When hexagonal Hf1 Nb1 Rh6 (space group P-6m2, No. 187) is calculated with r2SCAN, the Hf 5d orbital occupancy per atom is 2.9, the occupied Hf 5d band center relative to the Fermi level is -2.95 eV, the Nb 4d orbital occupancy per atom is 4.0, the occupied Nb 4d band center relative to the Fermi level is -2.93 eV, the Rh 4d orbital occupancy per atom is 8.2 and the occupied Rh 4d band center relative to the Fermi level is -2.88 eV.
We ran r2SCAN on orthorhombic Rh1 Ru3 Ti4 (space group Pmmm, No. 47) and found that its Ti 3d orbital occupancy per atom is 2.7, its occupied Ti 3d band center relative to the Fermi level is -3.00 eV, its Ru 4d orbital occupancy per atom is 7.4, its occupied Ru 4d band center relative to the Fermi level is -3.30 eV, its Rh 4d orbital occupancy per atom is 8.3 and its occupied Rh 4d band center relative to the Fermi level is -3.80 eV.
When monoclinic Ba1 O6 Ta2 (space group C2/m, No. 12) is calculated with r2SCAN, the Ba 5p orbital occupancy per atom is 5.9, the VBM-referenced center of mass of the occupied Ba 5p partial DOS is -9.79 eV, the Ta 5d orbital occupancy per atom is 2.4, the VBM-referenced center of mass of the occupied Ta 5d partial DOS is -3.25 eV, the O 2p orbital occupancy per atom is 5.0 and the VBM-referenced center of mass of the occupied O 2p partial DOS is -2.01 eV.
We ran r²SCAN+U on gamagarite (Ba2FeV2O8(OH)) and found that its Ba 5p orbital occupancy per atom is 5.9, its VBM-referenced center of mass of the occupied Ba 5p partial DOS is -9.94 eV, its Fe 3d orbital occupancy per atom is 5.6, its VBM-referenced center of mass of the occupied Fe 3d partial DOS is -5.57 eV, its V 3d orbital occupancy per atom is 3.0 and its VBM-referenced center of mass of the occupied V 3d partial DOS is -2.79 eV.
When orthorhombic Ga1 Li1 Se2 (space group Pna21, No. 33) is calculated with r2SCAN, the Ga 4s orbital occupancy per atom is 1.0, the VBM-referenced center of mass of the occupied Ga 4s partial DOS is -6.71 eV, the Ga 4p orbital occupancy per atom is 1.7, the Se 4p orbital occupancy per atom is 4.7 and the VBM-referenced center of mass of the occupied Se 4p partial DOS is -1.76 eV.
When tetragonal Ca1 Mg2 Y1 (space group P4/mmm, No. 123) is calculated with r2SCAN, the Y 4d orbital occupancy per atom is 2.6 and the occupied Y 4d band center relative to the Fermi level is -0.96 eV.
We ran r²SCAN+rVV10 on monoclinic Bi1 La3 Ru1 (space group Pm, No. 6) and found that its La 5d orbital occupancy per atom is 2.1, its occupied La 5d band center relative to the Fermi level is -2.05 eV, its La 4f orbital occupancy per atom is 0.2, its occupied La 4f band center relative to the Fermi level is -1.81 eV, its Ru 4d orbital occupancy per atom is 7.3 and its occupied Ru 4d band center relative to the Fermi level is -2.50 eV.
When tetragonal Au2 In2 Ni1 Pd1 Zr2 (space group P-4m2, No. 115) is calculated with r2SCAN, the Au 5d orbital occupancy per atom is 9.5, the occupied Au 5d band center relative to the Fermi level is -5.48 eV, the In 5s orbital occupancy per atom is 1.2, the occupied In 5s band center relative to the Fermi level is -6.60 eV, the In 5p orbital occupancy per atom is 2.6 and the occupied In 5p band center relative to the Fermi level is -3.35 eV.
We ran r2SCAN on tetragonal Ag1 Ni1 Ti1 (space group I4mm, No. 107) and found that its Ti 3d orbital occupancy per atom is 2.9, its occupied Ti 3d band center relative to the Fermi level is -2.20 eV, its Ni 3d orbital occupancy per atom is 8.9, its occupied Ni 3d band center relative to the Fermi level is -2.15 eV, its Ag 4d orbital occupancy per atom is 9.7 and its occupied Ag 4d band center relative to the Fermi level is -5.61 eV.
When monoclinic Ga1 S1 Y3 (space group P21/m, No. 11) is calculated with r²SCAN+rVV10, the S 3p orbital occupancy per atom is 4.6 and the occupied S 3p band center relative to the Fermi level is -5.17 eV.
When cubic Al20 Ce1 Cr2 (space group Fd-3m, No. 227) is calculated with r2SCAN, the Al 3p orbital occupancy per atom is 2.1 and the occupied Al 3p band center relative to the Fermi level is -4.31 eV.
We ran r2SCAN on Y6Ru2Ag (space group Immm) and found that its Y 4d orbital occupancy per atom is 2.0, its occupied Y 4d band center relative to the Fermi level is -1.56 eV, its Ru 4d orbital occupancy per atom is 7.6, its occupied Ru 4d band center relative to the Fermi level is -2.04 eV, its Ag 4d orbital occupancy per atom is 9.7 and its occupied Ag 4d band center relative to the Fermi level is -4.99 eV.
When cubic Cu2 Mn1 Te2 (space group F-43m, No. 216) is calculated with r2SCAN, the Cu 3d orbital occupancy per atom is 9.8, the VBM-referenced center of mass of the occupied Cu 3d partial DOS is -3.04 eV, the Mn 3d orbital occupancy per atom is 5.4, the VBM-referenced center of mass of the occupied Mn 3d partial DOS is -3.80 eV, the Te 5s orbital occupancy per atom is 1.8 and the VBM-referenced center of mass of the occupied Te 5s partial DOS is -12.19 eV.
We ran r2SCAN on tetragonal Ga2 Mn1 Pd9 (space group P4/mmm, No. 123) and found that its Ga 4p orbital occupancy per atom is 2.0 and its occupied Ga 4p band center relative to the Fermi level is -3.88 eV.
When triclinic MnPO3F·2H2O (space group P-1, No. 2) is calculated with r²SCAN+U+rVV10, the Mn 3d orbital occupancy per atom is 5.2, the VBM-referenced center of mass of the occupied Mn 3d partial DOS is -1.82 eV, the H 1s orbital occupancy per atom is 0.4, the VBM-referenced center of mass of the occupied H 1s partial DOS is -8.03 eV, the P 3p orbital occupancy per atom is 1.0 and the VBM-referenced center of mass of the occupied P 3p partial DOS is -6.31 eV.
We ran r²SCAN+U on rhombohedral Br6 Cs1 In2 Np1 (space group R3, No. 146) and found that its Cs 5p orbital occupancy per atom is 6.0, its VBM-referenced center of mass of the occupied Cs 5p partial DOS is -8.08 eV, its In 5s orbital occupancy per atom is 1.9, its VBM-referenced center of mass of the occupied In 5s partial DOS is -2.61 eV, its In 5p orbital occupancy per atom is 0.8 and its Np 6d orbital occupancy per atom is 1.7.